compound & symmetry & method & result \\
\hline
TiSiO$_4$ & P2 & DFT-PBEsol & unit-cell volume 286.9 Å³; number of formula units Z 3 \\
InGaAsSb & Pmm2 & DFT-PBE & conventional cell volume 119.2 Å³; number of formula units Z 1 \\
Y3CdGaS7 & P63 & PET-MAD-S 1.6 (machine-learned potential) & conventional cell volume 512.8 Å³; number of formula units Z 2; volume per atom 21.37 Å³ \\
La$_2$YRhPd$_2$Sn$_3$ & Amm2 & DFT-r2SCAN & volume of the conventional unit cell 413.8 Å³; number of formula units Z 2 \\
W & - & DFT-r2SCAN & volume of the unit cell 31.94 Å³; number of atoms in the cell 2 \\
Cs$_2$Te$_2$O$_5$ & Amm2 & DFT-HSE06 & volume of the unit cell (Z = 2) 417.6 Å³ \\
ordered Cs$_{0.25}$Li$_{0.75}$CaBr$_3$ & Im$\bar{3}$ & r²SCAN+rVV10 & unit cell volume 1198 Å³; number of atoms in the cell 40 \\
CaGa2As2 & R-3m & DFT-r2SCAN & unit cell volume (hexagonal axes) 343.8 Å³; number of formula units Z 3; volume per atom 22.92 Å³ \\